SevenNet-0 (machine-learned potential) predicts that titanium indium nitride (Ti2InN3) (#164) has a unit cell volume (6 atoms) of 63.95 Å³.
PBEsol predicts that FeTlAl intermetallic (#107) has a unit cell volume (Z = 2) of 97.29 Å³.
HSE06 predicts that beryllium platinum oxide (BePtO3) (#167) has a unit cell volume (hexagonal axes) of 276.3 Å³ and a number of atoms in the cell of 30.
PBEsol predicts that titanium molybdenum nitride (Ti4MoN5) (#12) has a unit cell volume of 187.9 Å³ and a number of atoms in the cell of 20.
MS2 gives Be2YN2Cl (P-6m2) a unit cell volume (6 atoms) of 70.14 Å³.
HSE06 predicts that mercury tungsten oxide (HgWO4) (#15) has a unit cell volume (24 atoms) of 336.2 Å³.
optPBE-vdW predicts that Bi2Sb4O8S (#2) has a unit cell volume (15 atoms) of 281.4 Å³.
SCAN+rVV10 gives magnesium zinc selenide (MgZnSe2) (#31) a unit cell volume of 177.7 Å³ and a number of formula units Z of 2.
PET-OMAD-S (machine-learned potential) gives barium strontium tungsten oxide (Ba2SrWO6) (#225) a unit cell volume (Z = 4) of 629.9 Å³.
rev-vdW-DF2 predicts that HfZrTiVTe8 (Cm) has a unit cell volume of 663.5 Å³ and a number of atoms in the cell of 24.
PBEsol predicts that rhenium aluminum boride (Re2AlB2) (#65) has a unit cell volume (10 atoms) of 105.2 Å³.
AM05 predicts that ScAgO (P4/nmm) has a unit cell volume of 92.25 Å³ and a number of atoms in the cell of 6.
r2SCAN+SOC gives HfTa2WC4 (Pmm2) a unit cell volume (8 atoms) of 89.42 Å³ and a volume per atom of 11.18 Å³.
r²SCAN predicts that Ta2Ni3PdAu2 intermetallic (#21) has a unit cell volume (Z = 2) of 229.0 Å³.
SevenNet-0 (machine-learned potential) predicts that NaAsCO (R-3) has a unit cell volume (hexagonal axes) of 1369 Å³ and a number of formula units Z of 18.
PBEsol gives GeAs2S2Te2 (I-4m2) a unit cell volume (14 atoms) of 333.9 Å³ and a volume per atom of 23.85 Å³.
r²SCAN gives AgPtSbS3 (P212121) a unit cell volume (24 atoms) of 532.6 Å³.
TM predicts that Y4Te3S4 (#12) has a unit cell volume (Z = 2) of 597.6 Å³.
r²SCAN gives SrAu2Ag2 (I4/mmm) a unit cell volume of 226.7 Å³, a number of formula units Z of 2 and a volume per atom of 22.67 Å³.
SCAN+rVV10 predicts that In4N2PAs (#82) has a unit cell volume (Z = 2) of 324.9 Å³ and a volume per atom of 20.31 Å³.
r²SCAN gives SmTmS3 (Pnma) a unit cell volume of 435.4 Å³, a number of atoms in the cell of 20 and a volume per atom of 21.77 Å³.
PBEsol gives barium titanium manganese antimonide (Ba2TiMnSb4) (#119) (remark: doubtful) a unit cell volume (Z = 2) of 471.7 Å³.
r2SCAN+rVV10 predicts that Sc4SbAs3 (#221) has a unit cell volume of 172.9 Å³ and a number of formula units Z of 1.
PET-OMat-S (machine-learned potential) gives Ta2WMo5 intermetallic (#69) a unit cell volume of 523.5 Å³, a number of formula units Z of 4 and a volume per atom of 16.36 Å³.
r²SCAN gives magnesium zinc oxide (MgZnO2) (#156) a unit cell volume of 47.27 Å³, a number of formula units Z of 1 and a volume per atom of 11.82 Å³.
LDA gives Na2SiO3 (#36) a unit cell volume of 293.3 Å³, a number of formula units Z of 4 and a volume per atom of 12.22 Å³.
MACE-MPA-0 (machine-learned potential) gives HfCr2CN2 (#139) (remark: not the ground state) a unit cell volume (12 atoms) of 121.4 Å³.
r2SCAN+rVV10 gives thallium mercury selenide (Tl2HgSe2) (#139) a unit cell volume (Z = 2) of 324.9 Å³.
PBEsol gives VCu3 intermetallic (#194) a unit cell volume of 96.92 Å³ and a number of atoms in the cell of 8.
HSE06 gives Cd3MgSe3Te (#156) a unit cell volume of 238.9 Å³ and a number of atoms in the cell of 8.
r²SCAN predicts that Bi4Si3S12 (I-43d) has a unit cell volume (76 atoms) of 1934 Å³.
MACE-MPA-0 (machine-learned potential) predicts that vanadium manganese aluminum oxide (VMn2AlO6) (#146) (remark: not the ground state) has a unit cell volume (hexagonal axes, 30 atoms) of 313.5 Å³.